DFT results

Crystal & Space group & System & Functional & Remark & Result & measured \\
\hline
body-centered cubic V & - & +0.75% equibiaxial strain in (110) & PBEsol & doubtful & λ 1.577 & unstrained V (Im-3m): electron–phonon coupling constant = 0.6 (empirical, from tunnelling or Tc measurements) \\
tetragonal SiAs2O5 & P-421m & - & HSE06 & - & calculated smallest direct band-gap energy E_g,dir 4.74 eV & - \\
tetragonal Ba2AsCl & I41/amd & - & G0W0 from r2SCAN (with r2SCAN's spin-orbit coupling added) & - & calculated minimum direct band gap (G0W0+SOC) 1.53 eV; calculated minimum direct gap minus fundamental gap from G0W0 with spin-orbit coupling 0.04 eV & - \\
tetragonal LiBaTeF & P4/nmm & - & r2SCANh & - & calculated smallest direct band-gap energy E_g,dir 3.58 eV; mass per unit volume 4.89 g/cm³; energy above the lowest-energy combination of other phases 59 meV per atom & - \\
B2PSb & R3m & +3% biaxial strain in the (0001) plane & LAK & - & lowest ω_opt(Γ) (< 0 if imaginary) 163.8 1/cm & - \\
RbInSe2 & R-3m & - & PET-OMAD-S (machine-learned potential) & - & isotropic shear modulus μ (Hill approximation) 17.67 GPa; Young's modulus (Voigt–Reuss–Hill average) 46.04 GPa; second-order elastic constant C11 61.20 GPa; second-order elastic constant C12 30.90 GPa; second-order elastic constant C13 24.31 GPa; second-order elastic constant C33 68.23 GPa & - \\
high-temperature BaSiO3 & - & - & r2SCAN & - & formation energy per atom -3.23 eV per atom & formation enthalpy = -389.18 kcal/mol (298 K) \\
half-Heusler HfNiSi & - & - & PBEsol & - & lowest ω_opt(Γ) (< 0 if imaginary) 245.4 1/cm; birefringence (n_e − n_o) 0.000 & - \\
Zr2TaHfN4 & P-6m2 & - & PBEsol & - & lowest ω_opt(Γ) (< 0 if imaginary) 88.52 1/cm; phonon-induced electrical resistivity parallel to the basal plane at 300 K 72.69 uOhm cm; phonon-limited resistivity along the c axis at 300 K 11.62 uOhm cm; λ 0.448; electron mean free path (EMFP) at 300 K 5.886 nm & - \\
trigonal TiV4O6 & P-31m & - & r2SCAN+U & - & magnetic moment per atom 0.00 μ_B/atom & - \\
rhombohedral ordered Li2Sr0.5Ca0.5Si & R-3m & - & r2SCAN+rVV10 & - & modulus of rigidity (G) 26.6 GPa; Young's modulus E 65.6 GPa & - \\
rhombohedral Sc4AsP2 & R-3m & - & r2SCAN & - & mass per unit volume 3.61 g/cm³; energy of cohesion 5.06 eV per atom; DOS(E_F) 0.34 per eV per atom & - \\
Pd2As & P-62m & - & r2SCAN & - & fraction of incident solar radiation absorbed by a flat surface 41 %; quasi-static Q_LSPR (−ε_1/ε_2) at 532 nm 0.31; R at 532 nm 56 %; visible light transmittance of a film 10 nm thick 25 %; 532 nm reflectivity contrast between light polarizations 13 points & - \\
W3MoSi8 & P2/m & - & PET-OMAD-S (machine-learned potential) & - & formation energy per atom -0.48 eV per atom & - \\
monoclinic Sr4Ga(CN2)N3 & P21/c & - & at 0 K, the Pockels tensor & - & max. clamped EO coefficient r_ij 0.00 pm/V; n³r^S/ε in the optimum orientation (ε ∥ applied field) 0.00 pm/V; largest n³r at constant strain 0.00 pm/V & - \\
tetragonal Hf2Si & I4/mcm & - & PET-OMAD-S (machine-learned potential) & - & B_0 125 GPa & - \\
CrSe2 & - & free-standing 2D crystal & r2SCAN+rVV10 & - & average DOS within approximately ±0.2 eV of the Fermi level 0.592 states/eV per atom; spin polarisation of the electronic states near the Fermi level 73.95 %; maximum local spin moment 2.634 μ_B & - \\
EuBO3 & R-3c & - & r2SCAN & - & mass per unit volume 5.53 g/cm³; energy above the lowest-energy combination of other phases 62 meV per atom; energy of cohesion 6.34 eV per atom & - \\
tetragonal ordered Cs0.6Rb0.2K0.2I & P4mm & - & r2SCAN+rVV10 & - & calculated electronic band gap 4.37 eV & - \\
monoclinic HeCo2F6 & C2 & - & r2SCAN+U & - & mass per unit volume 3.55 g/cm³; energy above the lowest-energy combination of other phases 21 meV per atom & - \\
1T-Ta2CS2 & P-3m1 & - & PBEsol with the coupling to phonons & - & electronic specific heat coefficient γ 4.11 mJ/(mol K²) & - \\
NaLiMnSe2 & P3m1 & - & r2SCAN & - & formation energy per atom -1.23 eV per atom & - \\
trigonal NbCrMo & P3m1 & - & revPBE & - & cell volume per atom 15.4 A^3/atom & - \\
monoclinic Sr5Cr3Ru3O17 & Cm & - & r2SCAN & - & mass per unit volume 5.59 g/cm³; energy above the lowest-energy combination of other phases 125 meV per atom; energy of cohesion 5.32 eV per atom & - \\